{"compound": "CrW2Te2Se4", "space_group": "Pc, #7", "system": "at 300 K", "method": "r²SCAN+rVV10", "remark": "metallic, and in good metals electrons carry most of the heat; the lattice part leaves out scattering by electrons, so may be too high", "κ_ph ∥ a [W/(m·K)]": 1.2, "lattice thermal conductivity along the b axis [W/(m·K)]": 32, "lattice thermal conductivity along the c axis [W/(m·K)]": 32}
{"compound": "Pb3Ge4", "space_group": "R-3m, #166", "method": "DFT-PBEsol", "bulk elastic modulus [GPa]": 43}
{"compound": "CsK2InCl4", "space_group": "P2/m", "method": "r²SCAN+rVV10", "calculated minimum direct band gap [eV]": 3.76}
{"compound": "Tl2CdGeSe4", "space_group": "I-42m, #121", "method": "r²SCAN+rVV10", "energy offset between the first and second valence bands [eV]": 0.81}
{"compound": "RbTlO2", "space_group": "R-3m, #166", "method": "DFT (r2SCAN)", "average phonon frequency of the Rb atoms [cm⁻¹]": 100, "average phonon frequency of the Tl atoms [cm⁻¹]": 105, "average phonon frequency of the O atoms [cm⁻¹]": 318}
{"compound": "MgGa4O7", "space_group": "C2/c, #15", "system": "Mg antisite on the Ga site, site 8f at 0.12 0.44 0.71", "method": "DD-RSH-CAM", "remark": "further charges may be stable", "(+/0) thermodynamic transition level below the conduction band edge [eV]": 4.54, "(0/-) thermodynamic transition level above the valence band edge [eV]": 2.89, "(0/-) thermodynamic transition level below the conduction band edge [eV]": 3.60}
{"compound": "K2AgVS4", "space_group": "Fddd, #70", "method": "r²SCAN + spin-orbit coupling", "intrinsic a-axis conductivity per unit relaxation time (σ_a/τ) at T = 900 K [×10¹⁸ per Ω m s]": 0.0021, "ratio of b-axis electrical conductivity to relaxation time at 900 K without doping [×10¹⁸ per Ω m s]": 0.00073, "undoped electrical conductivity over relaxation time along the c axis at 900 K [×10¹⁸ per Ω m s]": 0.00031}
{"compound": "MgCd7Te8", "space_group": "F-43m, #216", "method": "the study of doping limits (r²SCAN+rVV10, against HSE06's band edges)", "n-type doping limit (E_CBM − E_F) [eV]": -0.169, "p-type pinning energy relative to the VBM [eV]": -0.04}
{"compound": "SnGeO4", "space_group": "Cmmm, #65", "method": "DFT-PBEsol", "calculated lowest direct bandgap [eV]": 0.929}
{"compound": "AgCuO2", "space_group": "P63/mmc, #194", "method": "r²SCAN shifted to the HSE06 gap", "refractive index n (λ → ∞)": 3.03, "clamped-ion dielectric permittivity ε(∞)": 9.20, "refractive index at a wavelength of 589 nm": 3.73, "Δn(λ → ∞)": 0.016, "birefringence at a wavelength of 589 nm": 0.000, "direct absorption onset at α = 1 μm⁻¹ [eV]": 2.42}
{"compound": "YAgSn2Se4", "space_group": "P2/m", "method": "r²SCAN+rVV10", "silver electric field gradient (V_zz) [×10²¹ V/m²]": 2.23, "silver electric field gradient (EFG) asymmetry parameter": 0.01, "yttrium electric field gradient (V_zz) [×10²¹ V/m²]": -2.02, "yttrium electric field gradient (EFG) asymmetry parameter": 0.48}
{"compound": "Sc2TiNbGe2", "space_group": "P-4m2, #115", "system": "+3% biaxial strain in the (001) plane", "method": "PET-OMAD-S (machine-learned potential)", "cell volume per atom [A^3/atom]": 19.0}
{"compound": "C12H26Cl2N2O4Pd", "space_group": "P-1, #2", "method": "r²SCAN+rVV10", "E_hull [meV/atom]": 202, "cohesive energy per atom [eV/atom]": 4.18, "mass per unit volume [g cm⁻³]": 1.90}
{"compound": "K4Y3PaTe8", "space_group": "R-3m", "method": "r²SCAN+rVV10", "net spin moment [μ_B/atom]": 0.00}
{"compound": "PbGa2O4", "space_group": "Ama2", "method": "DFT (r2SCAN)", "mean Pb on-site force constant [N/m]": 119, "mean Ga on-site force constant [N/m]": 373, "mean O on-site force constant [N/m]": 229}
{"compound": "SrAgSF", "space_group": "P4/nmm, #129", "system": "Li on the Sr site", "method": "DD-RSH-CAM", "remark": "The perfect crystal gains by a distortion that a defect or a carrier set off in another calculation, so it is probably unstable at 0 K, and these numbers are for the undistorted form", "(0/-) thermodynamic transition level above the valence band edge [eV]": 0.05, "(0/-) thermodynamic transition level below the conduction band edge [eV]": 3.07}
{"compound": "CdTi2Se4", "space_group": "Fd-3m", "system": "double counting: fixed, bands: r2scan, kelvin: 600", "method": "r²SCAN+DMFT at 600 K with no U on the anions and a fixed double counting", "percentage of magnetic-ion-derived states at the poorer edge of the DMFT gap E_g, reported as 0 if E_g is zero or set by a wide band [%]": 0.00}
{"compound": "P-421c Pd4Se(100) on Fd-3m Si(100), fit 3", "method": "r²SCAN+rVV10", "remark": "this method failed a lab check: work of separation", "interface separation energy [J/m^2]": 4.15}
{"compound": "MgZnTe2", "space_group": "Pmn21, #31", "method": "r²SCAN and r²SCAN+rVV10", "highest linear electro-optical (Pockels) coefficient [pm/V]": 2.83, "maximum electro-optic figure of merit n³r [pm/V]": 45.0, "largest n³r divided by the dielectric constant along the field [pm/V]": 5.03}
{"compound": "ScPSe3S", "space_group": "P-1, #2", "method": "r²SCAN+rVV10", "bulk-to-shear modulus ratio": 1.50, "longitudinal wave velocity [km s⁻¹]": 3.22, "transverse speed of sound [km s⁻¹]": 1.91, "average speed of sound [km s⁻¹]": 2.12, "Θ_D [K]": 216, "κ_L,min [W/(m·K)]": 0.46}
{"compound": "ZnAl2Te4", "space_group": "I-4", "system": "electrons", "method": "r²SCAN + spin-orbit coupling", "Seebeck coefficient α for a doping density of 1e+18/cm³ at 600 K [μV/K]": -547, "Seebeck coefficient α for a doping density of 1e+19/cm³ at 600 K [μV/K]": -355, "Seebeck coefficient α for a doping density of 1e+20/cm³ at 600 K [μV/K]": -194, "Seebeck coefficient α for a doping density of 1e+21/cm³ at 600 K [μV/K]": -85}
{"compound": "C22H14N8O14", "space_group": "P-1, #2", "method": "r²SCAN+rVV10", "cell volume per atom [A^3/atom]": 9.7}
{"compound": "Zr3ON", "space_group": "C2/m", "method": "DFT (r2SCAN)", "mass per unit volume [g cm⁻³]": 6.99, "formation energy ΔE_cp relative to the most competing phases [meV/atom]": 91, "cohesive energy per atom [eV/atom]": 6.84, "density of states at the Fermi level [per eV per atom]": 0.47}
{"compound": "SrGa4O7", "space_group": "Pmn21, #31", "method": "DFT (r2SCAN)", "frequency of the highest phonon mode [cm⁻¹]": 792, "ω_LO,max at Γ [cm⁻¹]": 792, "mean phonon frequency [cm⁻¹]": 361, "Debye temperature θ_D from the average phonon frequency [K]": 693, "largest phonon band gap [cm⁻¹]": 96, "ZPE [meV/atom]": 67.2}